DFT results

[HSE06 with r2SCAN's spin-orbit shift] PtTeSe/GaS van der Waals heterostructure: calculated energy gap of GaS = 3.297 eV, calculated energy gap of PtTeSe = 1.131 eV
[DFT (r2SCAN)] NdMg4Ga2 in Cmmm, #65, N_i (remark: 4f moments left out): binding energy (BE) of one additional N atom = 1.36 eV, volume change on inserting one N atom = 0.7 Å³, change in the cell's net magnetic moment due to a single nitrogen interstitial = 0.00 μB